Calculated properties

Q: What does r2SCAN+rVV10 shifted to the HSE06 gap give for Bi2GaK2Li in Ibam?
A: The theoretical optical absorption onset relative to Eg is 0.54 eV, the photon energy hν at the 10 per micron onset of direct absorption is 1.53 eV, the direct contribution to the absorption coefficient at 589 nm is 38 per μm and the theoretical maximum power conversion efficiency of a 0.5 μm thick solar cell from direct absorption is 13.2 %.

Q: What does r2SCAN+rVV10 give for Cs2NaSb2Sc in Ibam?
A: The Pugh ratio (K/G) is 2.27, the speed of sound (longitudinal) is 2.79 km/s, the shear wave velocity is 1.47 km/s, the average sound speed v_avg is 1.65 km/s, the Debye temperature θD is 145 K and the amorphous limit of the lattice thermal conductivity is 0.28 W/m-K.

Q: What does HSE06 with spin–orbit coupling give for free carriers (electrons) in H6K2O6Pb in R-3?
A: The thermoelectric power (TEP) at 600 K with doping of 1e+18 per cubic centimetre is -493 μV/K, the thermoelectric power (TEP) at 600 K with doping of 1e+19 per cubic centimetre is -298 μV/K and the thermoelectric power (TEP) at 600 K with doping of 1e+20 per cubic centimetre is -124 μV/K.

Task: estimate the r2SCAN with spin–orbit coupling result for electrons in BaGa4O7 in P63/m.
Answer: peak τ-scaled power factor σS²/τ at 300 K 2.3 ×10¹⁰ W/(m K² s) and peak τ-scaled power factor σS²/τ at 900 K 12 ×10¹⁰ W/(m K² s)

Task: estimate the r2SCAN result for CaIn2P2 in P6_3/mmc.
Answer: ⟨ħω_LO⟩ 39 meV

Q: What does DD-RSH-CAM give for Sn at the Bi position (SnBi) in ferroelectric Bi2O9SrTa2?
A: The (+1/−1) defect level above the top of the valence band is 3.04 eV and the (+1/−1) defect level below the bottom of the conduction band is 1.50 eV.

Task: estimate the r2SCAN result for Ca2Pd3O8 in R-3m (at 300 K).
Answer: cubic force at classical thermal amplitudes (% of harmonic) 14, percent 4-phonon contribution to τ⁻¹ of heat-carrying phonons 3 and Wigner coherence term as a percentage of total κL 1

Q: What does DD-r2SCANH give for GdCuO2 in P63/mmc (-2% biaxial strain in the (0001) plane)?
A: The total magnetic moment per atom is 1.8 μB/atom.